Computed values

- UIrIn (P-62m): DFT (r2SCAN) volume 21.4 Å^3/atom
- AlBNSb (R3m): PET-OMAD-S (machine-learned potential) G_Hill 68.08 GPa, Hill Young's modulus EH 172.4 GPa, elastic stiffness c11 250.2 GPa, elastic stiffness c12 76.94 GPa, elastic stiffness c13 46.55 GPa, elastic stiffness c33 264.3 GPa
- LaNbO₄ (lanthanum niobate) (I4₁/amd): DFT-PBEsol magnetization M 0.00 μ_B/atom
- cubic zirconium dioxide, under 7.5 GPa pressure: GW (G0W0 from LDA) calculated band gap 5.02 eV [lab value: ZrO2 (cubic fluorite, Fm-3m) at ambient pressure: band gap 5.8 eV (indirect)]
- Bi₂Cd₂Se₅ (P-3m1): r²SCAN+rVV10 D_calc 6.64 g/cm³, ΔE vs. competing phases 70 meV/atom, cohesive energy (E_coh) 2.86 eV/atom
- GaHSnSr (P3m1), (0001) in-plane biaxial strain of +1.6%: HSE06@PBE calculated minimum vertical band gap 0.996 eV
- BiKZn (P6₃/mmc): r²SCAN+rVV10 modulus of elasticity in shear 18 GPa, Young's modulus E 43 GPa
- MoO(OH)₂·H₂O (Pc): r²SCAN+U+rVV10 calculated band gap 1.33 eV